tetragonal ordered Ba2Sb0.5P0.5 (space group P4/mmm); r2SCAN+rVV10; CIELAB lightness L*: 58; a*: 2; CIE b*: -9; chroma in the CIE L*a*b* colour space: 9
orthorhombic ordered Ba0.5Sr0.5Zn (space group Pmc21); DFT (r2SCAN); C11: 41.0 GPa; C12: 16.1 GPa; C13: 19.0 GPa; C22: 29.0 GPa; C23: 17.4 GPa; C33: 37.6 GPa
Mg3SeS2 (space group P-3m1); DFT (r2SCAN); shear modulus μ: 53 GPa; Young's modulus (Y): 129 GPa
Ba4Al5 (space group P63/mmc), (10-10) surface, ending in Al over half a plane of Ba and Ba2Al2; DFT (r2SCAN); half the trace of the surface stress tensor (tensile positive): 1.1 N/m
triclinic Tl3SbS4 (space group P-1), hole carriers; HSE06 + SOC; Seebeck coefficient S at room temperature and doping concentration 1e+18 cm⁻³: 577 uV/K; Seebeck coefficient S at room temperature and doping concentration 1e+19 cm⁻³: 379 uV/K; Seebeck coefficient S at room temperature and doping concentration 1e+20 cm⁻³: 186 uV/K; Seebeck coefficient S at room temperature and doping concentration 1e+21 cm⁻³: 42 uV/K
(110)-oriented tetragonal PdCo3Fe4 surface (space group I41/amd), 10.2 Å film; TM; D(E) averaged from about 0.2 eV below to about 0.2 eV above E_F: 0.733 states/eV per atom; spin polarization near the Fermi level: -63.87 %; largest single-site spin moment (m_max): 3.020 μB
monoclinic Al2Ag4La3 (space group C2/m); DFT (r2SCAN); CIELAB lightness L*: 80; a*: 0.00; CIE b*: 6; chroma in the CIE L*a*b* colour space: 6
Al/InAlP2 (001) Schottky contact; DFT (r2SCAN); interfacial energy γ: 0.803 J/m²
cubic Pd4LaBa (space group F-43m); DFT (r2SCAN); principal EFG component V_zz at the Ba site: 0.00 ×10²¹ V/m²; principal EFG component V_zz at the La site: 0.00 ×10²¹ V/m²; principal EFG component V_zz at the Pd site: -12.9 ×10²¹ V/m²; η of the EFG at Pd: 0.00; absolute value of the nuclear quadrupole coupling constant of palladium: 205 MHz; position of the highest-frequency peak in the palladium NQR spectrum: 61.6 MHz
Sc4C2BiSb (space group P-6m2); DFT (r2SCAN); Sc 3d electron count per atom (filled states): 1.8; C 2p electron count per atom (filled states): 3.5; carbon 2p band centre (filled states only, Fermi level at zero): -2.32 eV; Bi 6s electron count per atom (filled states): 1.8; bismuth 6s band centre (filled states only, Fermi level at zero): -11.45 eV; Bi 6p electron count per atom (filled states): 3.6
Ba2SiSe4 (space group P21/m), electrons; r2SCAN + SOC; Seebeck coefficient S at T = 900 K and doping concentration 1e+18 cm⁻³: -691 uV/K; Seebeck coefficient S at T = 900 K and doping concentration 1e+19 cm⁻³: -493 uV/K; Seebeck coefficient S at T = 900 K and doping concentration 1e+20 cm⁻³: -298 uV/K; Seebeck coefficient S at T = 900 K and doping concentration 1e+21 cm⁻³: -128 uV/K
monoclinic VFeO4 (space group Cc); r2SCAN+U; calculated density: 4.52 g/cm^3; signed distance to the hull of all other phases (positive above): 57 meV per atom; vs measured: VFeO4 (P-1): density 3650 kg/m³
rhombohedral RuSrO3 (space group R-3c), dilute Si impurity; DFT (r2SCAN) (remark: it replaces Ru); solution enthalpy at the solid solubility limit: 1.81 eV; volume difference relative to the pure host: -11.1 Å³ per solute atom
OsGa3 (space group P42/mnm), at 600 K; DFT (r2SCAN); phonon frequency below which 50% of the heat is carried: 49 1/cm; phonon frequency below which 90% of the heat is carried: 117 1/cm
(001)-oriented orthorhombic MoB surface, outermost layer MoB, subsurface MoB; DFT (r2SCAN); electron work function: 4.25 eV
BaZnCdO3 (space group Imm2); DFT (PBEsol) (remark: doubtful); mean clamped-ion dielectric constant: 5.246; orientationally averaged refractive index in the long-wavelength limit: 2.290